Computed values

rhombohedral zinc indium selenide (Zn3In2Se6) (space group No. 146); r²SCAN+rVV10; heat of formation -0.75 eV atom⁻¹
tetragonal Al2 Au1 Ir2 Ni1 Ti2 (space group No. 115); r2SCAN; Ti 3d projected DOS at the Fermi level (states/eV per Ti atom) 0.58; Ni 3d projected DOS at the Fermi level (states/eV per Ni atom) 0.30; Ir 5d projected DOS at the Fermi level (states/eV per Ir atom) 0.20; Au 5d projected DOS at the Fermi level (states/eV per Au atom) 0.12; Al 3p projected DOS at the Fermi level (states/eV per Al atom) 0.15
defect-spinel dialuminum trisulfide, Ti-for-Al substitution (TiAl), Wyckoff site 16h, x = 0, y = 0.02, z = 0.67, growth conditions giving the lowest defect formation energy; r²SCAN with HSE06 band edges; formation energy at the VBM for charge state +1 -0.79 eV; formation energy at the VBM for charge state 0 0.49 eV; formation energy at the VBM for charge state -1 3.00 eV
Ba3GeO5 (space group I4/mcm), O vacancy, site 4c at 0 0 0; r²SCAN with HSE06 band edges (remark: further charges may be stable; The perfect crystal gains by a distortion that a defect or a carrier set off in another calculation, so it is probably unstable at 0 K, and these numbers are for the undistorted form); N_unpaired (q = +2) 0.00; N_unpaired (q = +1) 1; N_unpaired (q = 0) 0.00
orthorhombic rubidium magnesium arsenide (Rb2Mg5As4) (space group No. 63); r²SCAN+rVV10; electron band mass 0.16 m_e
monoclinic Ba-Zn-Al compound Ba3Zn2Al4 (space group No. 12); r2SCAN; bare intraband plasma frequency ħω_p 2.32 eV; minimum unscreened plasma energy over polarizations 1.80 eV; ħω of the lowest plasmon 10.14 eV; solar absorptance at zero transmittance 48 %; light transmittance τv of a 10 nm layer 28 %; width of the hyperbolic frequency range 0.00 eV
Na2Bi2O2SSe (space group P4mm); LDA; hole effective mass (harmonic mean over directions) 0.737 m_e
tetragonal Sr-In-Ga compound Sr2In12Ga (space group No. 125); r2SCAN; nearest-neighbour spacing d(In–In) 2.82 Å; minimum In–Ga interatomic distance 2.89 Å; minimum Sr–In interatomic distance 3.56 Å
tetragonal copper ruthenium oxide (Cu2RuO5) (space group No. 99); HSE06; magnitude of the largest Cu magnetic moment within atomic spheres 0.71 μ_B
rhombohedral thallium cerium indium chloride (TlCeIn2Cl6) (space group No. 146); r²SCAN+U shifted to the HSE06 gap; ordinary refractive index at 589 nm 1.84; refractive index nc at 589 nm 1.82
Tutton salt Tl2Ni(SO4)2·6H2O; r²SCAN+U; C11 41.3 GPa; C12 22.5 GPa; C13 25.5 GPa; C22 50.4 GPa; C23 16.4 GPa; C33 47.5 GPa
monoclinic Cl3 I1 Mo1 (space group No. 9); r²SCAN+U+rVV10; calculated VBM-to-CBM gap of the insulating spin channel 3.32 eV